First-principles data

rhombohedral Cr<sub>2</sub>S<sub>3</sub>, (11-26) surface, 3 S termination above Cr / r2SCAN / sphere-integrated magnetisation of the outermost chromium atoms: 2.58 μ_B
CuMg<sub>2</sub>O<sub>3</sub> [C2/m], (201) surface, O termination above CuMg<sub>2</sub>O / r2SCAN / sphere-integrated magnetisation of the outermost copper atoms: 0.57 μ_B
perovskite YRuO<sub>3</sub>, (001) surface, 2 O termination above O / r2SCAN / sphere-integrated magnetisation of the outermost ruthenium atoms: 1.42 μ_B
CsTiF<sub>4</sub> [P4/nmm], (001) surface, a half-occupied layer of Cs termination above Cs / r2SCAN+U / sphere-integrated magnetisation of the outermost titanium atoms: 0.69 μ_B
MnSc2TeO8 [Cmmm], (112) surface, ending in 4 O over MnSc2Te / r2SCAN+U / sphere-integrated magnetisation of the outermost manganese atoms: 2.43 μ_B
La<sub>2</sub>Co<sub>2</sub>Ga<sub>2</sub>C [C2/m], (20-1) surface, Ga termination above Co / r2SCAN / sphere-integrated magnetisation of the outermost cobalt atoms: 0.78 μ_B
Co<sub>3</sub>GaGe<sub>2</sub> [P6/mmm], (10-10) surface, a half-occupied layer of CoGa termination above Ge / r2SCAN / sphere-integrated magnetisation of the outermost cobalt atoms: 1.54 μ_B
Ag<sub>2</sub>MnCr<sub>2</sub>Se<sub>6</sub> [C2/m], (13-1) surface, AgSe<sub>3</sub> termination above MnCr<sub>2</sub> / r2SCAN / sphere-integrated magnetisation of the outermost chromium atoms: 2.88 μ_B / sphere-integrated magnetisation of the outermost manganese atoms: 3.72 μ_B